Simulation summary

At the r2SCAN+rVV10 level, C12H13CdNO6S2 (P21) shows a bulk over shear modulus of 2.52, a longitudinal sound speed of 3.36 km/s, a transverse sound speed of 1.71 km/s, a mean sound speed of 1.92 km/s, a Debye temperature of 262 K and a minimum lattice thermal conductivity of 0.80 W/(m K).
According to r2SCAN, ZrCu3Ge2 (C2/m) has a colour CIELAB (L*) of 77, a colour CIELAB (a*) of 0.00, a colour CIELAB (b*) of 2 and a colour CIELAB (C*) of 2.
At the r2SCAN+rVV10 level, amorphous Ga75Ge25 oxide (remark: a learned potential made the glass) shows a mean Born charge (Ga) of 2.99 e, a mean Born charge (Ge) of 3.41 e and a mean Born charge (O) of -1.91 e.
At the r2SCAN level, Ba4AuIn3 (P4/mmm) shows a states at the Fermi level of 0.66 per eV per atom.
At the MS0 level, ZrPdSi (P63mc) shows a density of states within about 0.2 eV of the Fermi level of 0.253 states/eV per atom and an energy relative to the Pnma structure of 145.2 meV/atom.
According to r2SCAN, Ca2InSbO6 (C2/m) (+1.6% biaxial strain in the (100) plane, other dimensions held) has a lowest optical phonon at the zone centre (negative if imaginary) of 54.26 cm⁻¹, a mean electronic relative permittivity of 3.938 and a long-wavelength refractive index (mean over directions) of 1.984.
At the r2SCAN+rVV10 level, Cu2SiTe3 (Imm2) shows an elastic constant (C44) of 39.0 GPa, an elastic constant (C55) of 37.5 GPa and an elastic constant (C66) of 18.9 GPa.
According to HSE06+SOC, holes in Y3O3S (R-3) has a Seebeck coefficient at 600 K (doping 1e+18 per cm³) of 798 μV/K, a Seebeck coefficient at 600 K (doping 1e+19 per cm³) of 599 μV/K, a Seebeck coefficient at 600 K (doping 1e+20 per cm³) of 400 μV/K and a Seebeck coefficient at 600 K (doping 1e+21 per cm³) of 198 μV/K.
According to r2SCAN, BaSrZrTaO6 (P4/nmm) has a density of states within about 0.4 eV of the Fermi level of 0.197 states/eV per atom and an energy relative to the F-43m order of -4.251 meV/atom.
According to r2SCAN, V2Ir3Ga (P4/mmm) has a net moment of 0.00 μB/atom.
At the r2SCAN level, SnV4O12 (C2) shows an energy above hull of 38 meV/atom, a cohesive energy of 5.63 eV/atom, a density of 3.41 g/cm³ and a formation energy with spin-orbit coupling of -2.331 eV/atom.
At the HSE06 with independent particles, at long wavelengths level, AgZrF6 (I4/m) (wavelength: 193) shows a long-wave refractive index by independent particles on HSE06's bands of 1.46 and a long-wave birefringence by independent particles on HSE06's bands of 0.062.
At the r2SCAN level, Sr2ZnRhO6 (Fm-3m) shows a nearest neighbours (Rh–O) of 1.92 Å, a nearest neighbours (Zn–O) of 2.03 Å and a nearest neighbours (Sr–O) of 2.79 Å.
According to r2SCAN+rVV10, P63mc ZnO(10-10) on Pbcn BiVO4(010) has a work of separation of 0.868 J/m², a shortest distance across of 2.06 Å and an interface dipole of -0.215 eV.
According to r2SCAN, CaNb2O4 (Pbcm) has a density of 5.47 g/cm³, an energy above competing phases of -80 meV/atom and a cohesive energy of 6.69 eV/atom.
According to r2SCAN, the AuGeP (1 1 0) surface (C2) (P termination above Au, from the bulk band edges) has a surface ionization energy of 5.35 eV.
At the PBEsol level, Pb2MgSnSe4 (P2/m) (+2.25% axial strain along [010] at fixed cross-section) (remark: without LO-TO splitting) shows a top optical phonon of 173 cm-1.
According to r2SCAN, Mg6Ir2Zn (P42/mnm) has a resistivity times mean free path along worst axis of 25.1 ×10⁻¹⁶ Ω m².
At the r2SCAN+U level, SrCaFe(PO4)2 (P-1) (300 K) shows a cubic forces at classical thermal displacements percent of harmonic of 14, a four phonon percent of heat carrying phonons scattering of 10 and a tunnelling percent of conductivity of 19.
According to HSE06, Si11As4 (C2/m) has a calculated band gap of 0.92 eV.
At the r2SCAN level, Li3Mn2TaS6 (C2/m) shows a sizes of spin moments (with spin-orbit coupling, Mn) of 4.28 μB.
According to SevenNet-l3i5 (machine-learned potential), CsMgZnBO3Br2 (R3) has an elastic constant C44 of 5.35 GPa, a Poisson's ratio (Hill average) of 0.316, a longitudinal speed of sound in a polycrystal of 3.580 km/s, a transverse speed of sound in a polycrystal of 1.855 km/s and an elastic Debye temperature of 207.0 K.
At the r2SCAN level, BaPd3As (P4/nmm) shows a states at the Fermi level of 0.53 per eV per atom.
At the HSE06 level, HfZrCoNi (Amm2) (-2% equibiaxial strain in (001)) shows a calculated band gap of 0.00 eV.
According to r2SCAN shifted to the HSE06 gap, Ba2RuOF6 (Cc) (remark: The value of electronic_permittivity lies beyond what a crystal can have, so it's doubtful) has an onset of direct absorption at 10 per μm of 0.36 eV and an efficiency of an ideal solar cell 0.5 μm thick by direct absorption of 6.8 %.
At the r2SCAN+rVV10 level, La8SiAs3Te4 (R-3m) shows a states at the Fermi level per eV per atom of its element (Te 5p) of 0.071.
According to Boltzmann equation in r2SCAN+U, Ga4V2O9 (P-3c1) (remark: without scattering by spins) has a ratio of the best direction's lattice thermal conductivity to the worst's at 300 K by the Boltzmann equation in r2SCAN+U of 1.63, a lattice thermal conductivity in its worst direction at 300 K by the Boltzmann equation in r2SCAN+U of 4.78 W/(m K) and a mean lattice thermal conductivity in r2SCAN+U at 300 K of 5.78 W/(m K).
At the r2SCAN+U level, Mg2VO3 (P-3m1) shows a net moment of 0.00 μB/atom.
According to HSE06, Sr2EuSbO6 (P21/c) has an electronic permittivity of 3.66, a refractive index of 1.91, a birefringence of 0.010, a reflectance below the gap of 0.098 and an electronic polarisability of 16.2 Å³ per formula unit.
At the r2SCAN level, V8C7 (P4332) (at 600 K) shows a median free path (heat carriers) of 70 nm, a median speed (heat carriers) of 5.2 km/s and a median lifetime (heat carriers) of 12 ps.
According to PET-OMAD-S (machine-learned potential), ordered AgAlSTe0.5Se0.5 (P1) has a bulk modulus of 58 GPa.
At the r2SCAN+rVV10 level, C12H16CaCl2N4O4 (C2/c) shows a mean Bader charge (Ca) of 1.67 e, a mean Bader charge (C) of 0.43 e, a mean Bader charge (O) of -1.28 e, a mean Bader charge (N) of -1.33 e, a mean Bader charge (H) of 0.32 e and a mean Bader charge (Cl) of -0.78 e.